Formula & Space group & Method & Result \\
\hline
SrZrSb2 & R-3m & DFT (PBEsol) & unit cell volume (hexagonal axes) 347.9 Å³; number of atoms in the cell 12; volume per atom 28.99 Å³ \\
Na$_{9}$Fe$_{4}$Mo$_{5}$O$_{24}$(PO$_{4}$) & R3m, no. 160 & r2SCAN+U & unit cell volume (hexagonal axes, 141 atoms) 1837 Å³ \\